Computed values

Within r2SCAN+rVV10, K2PdCl4 (space group P4/mmm) is found to have a mean on site force constant (K) of 33 N/m, a mean on site force constant (Pd) of 227 N/m and a mean on site force constant (Cl) of 80 N/m.
Within r2SCAN+rVV10, InSiS3 (space group P-31m) is found to have a mean on site force constant (In) of 113 N/m, a mean on site force constant (Si) of 311 N/m and a mean on site force constant (S) of 144 N/m.
Within r2SCAN, SrVO2(PO4) (space group P21/c) is found to have a mean on site force constant (Sr) of 100 N/m, a mean on site force constant (V) of 626 N/m, a mean on site force constant (P) of 958 N/m and a mean on site force constant (O) of 313 N/m.
Within r2SCAN, Ba3Zr2TiO9 (space group P-3m1) is found to have a mean on site force constant (Ba) of 106 N/m, a mean on site force constant (Zr) of 338 N/m, a mean on site force constant (Ti) of 274 N/m and a mean on site force constant (O) of 154 N/m.
Within r2SCAN, MoAl4 (space group Cm) is found to have a mean on site force constant (Mo) of 261 N/m and a mean on site force constant (Al) of 123 N/m.
NiPS3 (space group R-3) was studied in r2SCAN+rVV10, where its mean on site force constant (Ni) equals 95 N/m, its mean on site force constant (P) equals 376 N/m and its mean on site force constant (S) equals 160 N/m.
La2Mo3O12 (space group C2/c) was studied in r2SCAN, where its mean on site force constant (La) equals 165 N/m, its mean on site force constant (Mo) equals 916 N/m and its mean on site force constant (O) equals 243 N/m.
M'-YbTaO4 was studied in r2SCAN, where its mean on site force constant (Yb) equals 218 N/m, its mean on site force constant (Ta) equals 576 N/m and its mean on site force constant (O) equals 234 N/m.
ZnNiTiO4 (space group Imma) was studied in r2SCAN+U, where its mean on site force constant (Zn) equals 163 N/m, its mean on site force constant (Ni) equals 214 N/m, its mean on site force constant (Ti) equals 299 N/m and its mean on site force constant (O) equals 210 N/m.
Within r2SCAN, Nd2MoO4(SeO3)2 (space group P-1) is found to have a mean on site force constant (Nd) of 196 N/m, a mean on site force constant (Mo) of 949 N/m, a mean on site force constant (Se) of 530 N/m and a mean on site force constant (O) of 230 N/m.
scheelite-type YVO4 was studied in r2SCAN, where its mean on site force constant (Y) equals 190 N/m, its mean on site force constant (V) equals 725 N/m and its mean on site force constant (O) equals 234 N/m.
Within r2SCAN+rVV10, rocksalt LaAs is found to have a mean on site force constant (La) of 108 N/m and a mean on site force constant (As) of 88 N/m.
Within r2SCAN, Ba2SrTeO6 (space group R-3) is found to have a mean on site force constant (Ba) of 84 N/m, a mean on site force constant (Sr) of 174 N/m, a mean on site force constant (Te) of 738 N/m and a mean on site force constant (O) of 184 N/m.
InPO4·2H2O (space group P21/c) was studied in r2SCAN, where its mean on site force constant (In) equals 289 N/m, its mean on site force constant (H) equals 247 N/m, its mean on site force constant (P) equals 996 N/m and its mean on site force constant (O) equals 411 N/m.
Within r2SCAN, CdCrO4 (space group Cmcm) is found to have a mean on site force constant (Cd) of 133 N/m, a mean on site force constant (Cr) of 981 N/m and a mean on site force constant (O) of 263 N/m.
Na3CoO2 (space group P42/mnm) was studied in r2SCAN, where its mean on site force constant (Na) equals 54 N/m, its mean on site force constant (Co) equals 262 N/m and its mean on site force constant (O) equals 174 N/m.
Sb2Te2S (space group R-3m) was studied in r2SCAN+rVV10, where its mean on site force constant (Sb) equals 78 N/m, its mean on site force constant (Te) equals 78 N/m and its mean on site force constant (S) equals 46 N/m.
Within r2SCAN+U, NiInTeO6 (space group P42nm) is found to have a mean on site force constant (Ni) of 289 N/m, a mean on site force constant (In) of 289 N/m, a mean on site force constant (Te) of 605 N/m and a mean on site force constant (O) of 224 N/m.
Mn2Al3 (space group P4132) was studied in r2SCAN, where its mean on site force constant (Mn) equals 140 N/m and its mean on site force constant (Al) equals 118 N/m.
LaPd2Ge2 (space group I4/mmm) was studied in r2SCAN, where its mean on site force constant (La) equals 85 N/m, its mean on site force constant (Pd) equals 80 N/m and its mean on site force constant (Ge) equals 122 N/m.
Within r2SCAN, K2AuPO4 (space group P21/m) is found to have a mean on site force constant (K) of 40 N/m, a mean on site force constant (Au) of 212 N/m, a mean on site force constant (P) of 973 N/m and a mean on site force constant (O) of 318 N/m.
Within r2SCAN, Ag2AsS2 (space group C2/m) is found to have a mean on site force constant (Ag) of 50 N/m, a mean on site force constant (As) of 166 N/m and a mean on site force constant (S) of 117 N/m.
In4SnSe8 (space group R3m) was studied in r2SCAN+rVV10, where its mean on site force constant (In) equals 111 N/m, its mean on site force constant (Sn) equals 139 N/m and its mean on site force constant (Se) equals 104 N/m.
Within r2SCAN, Pd8In2Se (space group P4/mmm) is found to have a mean on site force constant (Pd) of 114 N/m, a mean on site force constant (In) of 115 N/m and a mean on site force constant (Se) of 130 N/m.